First-principles data

Cs4PbU3O12 in Im-3m | r2SCAN meta-GGA | formation enthalpy -2.78 eV per atom
Au<sub>3</sub>NbS<sub>3</sub>Se in R3m | r2SCAN meta-GGA | harmonic mean of the directional hole effective masses 0.585 mₑ | modulus of rigidity (Hill average) 19.24 GPa | Hill-averaged Young's modulus 49.30 GPa | elastic modulus C<sub>11</sub> 62.15 GPa | elastic modulus C<sub>12</sub> 22.90 GPa
Ba<sub>2</sub>Zn<sub>2</sub>Ge in C2/m | r2SCAN meta-GGA | formation enthalpy -0.40 eV per atom
InCrWO<sub>6</sub> in P-31c | r2SCAN+U | hull distance 10 meV/atom | ρ 7.25 g/cm^3
cubic CaS(100) contacted by Heusler Co<sub>2</sub>MnSn(100) | r2SCAN+rVV10 with HSE06 band edges (remark: this method failed a lab check: a barrier's change between two metals on one substrate) | n-type Schottky barrier 0.627 eV | p-type Schottky barrier 2.77 eV
GdPd2Ge in Pnma | r2SCAN meta-GGA | Gd 5d PDOS per atom integrated over occupied states 2.0 | gadolinium 5d band centre (filled states only, Fermi level at zero) -2.82 eV | Gd 4f PDOS per atom integrated over occupied states 7.1 | gadolinium 4f band centre (filled states only, Fermi level at zero) -5.56 eV | Pd 4d PDOS per atom integrated over occupied states 9.3 | palladium 4d band centre (filled states only, Fermi level at zero) -3.49 eV
55.1SiO<sub>2</sub>·36.8SrO·8.1Al<sub>2</sub>O<sub>3</sub> glass | r2SCAN+rVV10 (remark: a learned potential made the glass) | harmonic specific heat at 100 K 0.250 J/g·K | harmonic specific heat at 150 K 0.363 J/g·K | harmonic specific heat at 200 K 0.453 J/g·K | harmonic specific heat at 250 K 0.526 J/g·K | harmonic specific heat at 300 K 0.585 J/g·K | harmonic specific heat at 400 K 0.671 J/g·K
Zr<sub>3</sub>NiRhCuAl<sub>3</sub> in P-6 | r2SCAN meta-GGA | bare plasma frequency ω<sub>pl</sub> 2.90 eV | RMS Fermi velocity 4.21 ×10⁵ m/s | ρ<sub>0λ</sub> product 25.9 ×10⁻¹⁶ Ω m² | minimum plasma frequency 1.05 eV | ω<sub>p</sub>,max 4.80 eV | resistivity–mean free path product along the best axis 9.65 ×10⁻¹⁶ Ω m²
YSc<sub>3</sub>Ni<sub>2</sub> in C2/m | r2SCAN meta-GGA | resistivity–mean free path product along the worst axis 37.0 ×10⁻¹⁶ Ω m²
VRhP in P-62m | r2SCAN + spin-orbit coupling | magnetocrystalline anisotropy K 0.22 MJ/m³ | MAE 0.055 meV per magnetic atom
K<sub>2</sub>LiInAs<sub>2</sub> in Cmce, Ba at the K position, Wyckoff site 8f, x = 0, y = 0.17, z = 0.73, optimal growth conditions for forming this defect | r2SCAN+rVV10 with HSE06 band edges | defect formation energy E^f for a mid-gap Fermi level 0.17 eV
ZrV3 in P4/nmm | SevenNet-l3i5 (machine-learned potential) | B<sub>0</sub> 143 GPa
Cs<sub>2</sub>ZnPo<sub>2</sub> in C2/c, Ga at the Zn position, on 1 of 6 sublattice sites | HSE06 hybrid DFT | theoretical largest gap near E<sub>F</sub> 1.335 eV | theoretical E<sub>LUMO</sub> − E<sub>HOMO</sub> 0.482 eV | total spin moment per cell 1 μ_B | maximum site-projected spin moment 0.188 μ_B
TlOsO<sub>4</sub> in I4<sub>1</sub>/a | r2SCAN meta-GGA | Tl 6s projected DOS at the Fermi level (states/eV per Tl atom) 0.007 | Tl 6p projected DOS at the Fermi level (states/eV per Tl atom) 0.023 | Os 5d projected DOS at the Fermi level (states/eV per Os atom) 0.18 | O 2p projected DOS at the Fermi level (states/eV per O atom) 0.055
Ba<sub>2</sub>SrSi<sub>6</sub> in P6/mmm | r2SCAN meta-GGA | λ<sub>dip</sub> (reflectance) 500 nm | reflectivity at the dip wavelength 19 %
CrCo<sub>2</sub>Ni in P4/mmm | r2SCAN meta-GGA | λ<sub>dip</sub> (reflectance) 400 nm | reflectivity at the dip wavelength 64 %
Mn2VAl in Fm-3m, (111) surface, ending in Mn over Al | r2SCAN meta-GGA | work function 3.42 eV
In<sub>0.125</sub>Ga<sub>0.875</sub>As<sub>0.125</sub>Sb<sub>0.875</sub>–Al<sub>x</sub>Ga<sub>1−x</sub>Sb (x = 0.6875) heterointerface on GaSb(001) | HSE06 + spin-orbit coupling | CBO (second layer relative to the first layer) 0.660 eV | VBO (first layer relative to the second layer) 0.272 eV | theoretical energy gap of the first layer 0.404 eV | theoretical energy gap of the second layer 1.34 eV
CoPtIr<sub>2</sub>Ge<sub>2</sub>Si<sub>6</sub> in Pm, (001) biaxial strain, ε = -3% | DFT (PBEsol) | theoretical E<sub>g</sub> 0.00 eV
KMn2O4 in P-1 | r2SCAN+U shifted to the HSE06 gap | static refractive index n(0) 2.07 | optical permittivity ε<sub>opt</sub> 4.28 | refractive index at 589 nm 2.18 | long-wavelength Δn 0.371 | birefringence (λ = 589 nm) 0.457 | absorption threshold for vertical transitions at α = 1 μm⁻¹ 2.64 eV
cubic LiCl(100)/cubic BeSe(100) | r2SCAN+rVV10 with HSE06 band edges | VBO (film relative to the substrate) -3.56 eV | CBO (film relative to the substrate) 0.993 eV
Ta<sub>3</sub>WCr<sub>8</sub> in P3m1 | r2SCAN meta-GGA | unscreened Drude plasma frequency ħω_p 2.94 eV | position of the lowest plasmon resonance 22.32 eV | solar absorptance of an opaque sample 39 % | visible light transmittance of a 10 nm film 10 % | hyperbolic spectral bandwidth Δ(ħω) 0.00 eV | average interband dielectric loss factor ε″ over the 800–2500 nm band 49
Pd<sub>7</sub>Se<sub>4</sub> in P2<sub>1</sub>2<sub>1</sub>2 | PBEsol+DMFT at 600 K with a fixed double counting | magnetic-ion share of the DMFT DOS at the gap edge where that share is smaller (0 if gapless or if a wide band sets the gap) 0.00 %
KAgZrF<sub>6</sub> in P312 | DFT (PBEsol) | B<sub>0</sub> 22 GPa